{"compound": "AlNiCoMn", "space_group": "F4̄3m, no. 216", "method": "r2SCAN meta-GGA", "cell volume [Å³]": 188.2, "number of atoms in the cell": 16, "volume per atom [Å³]": 11.76}
{"compound": "GaZnPd₂Y₄", "space_group": "R3̄m, no. 166", "method": "PET-OMat-S (machine-learned potential)", "cell volume (hexagonal axes) [Å³]": 537.6, "number of formula units Z": 3}
{"compound": "Zn₁₀Au₃RhMg₂", "space_group": "Cm, no. 8", "method": "PET-OMat-S (machine-learned potential)", "cell volume (Z = 2) [Å³]": 521.1}
{"compound": "GaTi₄C₂S", "space_group": "P6̄m2, no. 187", "method": "SG4", "cell volume (Z = 1) [Å³]": 101.8}
{"compound": "GaAlIn₄As₆", "space_group": "Cm, no. 8", "method": "GGA-PBEsol", "cell volume [Å³]": 629.3, "number of formula units Z": 2}
{"compound": "PdCaSi₂Ge", "space_group": "I4mm, no. 107", "method": "optB88-vdW", "cell volume [Å³]": 191.1, "number of atoms in the cell": 10}
{"compound": "Sn₅PbSe₆", "space_group": "C2/m, no. 12", "method": "GGA-PBEsol", "cell volume (24 atoms) [Å³]": 639.7}
{"compound": "chalcopyrite AgGaSe2", "space_group": "I-42d", "method": "revPBE", "cell volume [Å³]": 424.6, "number of atoms in the cell": 16}